First-principles data

| Compound | Symmetry | Theory | Refractive index n for polarisation along θ = 3° from z, φ = 180° from x | n (E ∥ b) | Refractive index n for polarisation along θ = 87° from z, φ = 0° from x |
|---|---|---|---|---|---|
| KInP₂S₇ | #5 | r2SCAN | 1.947 | 2.171 | 2.243 |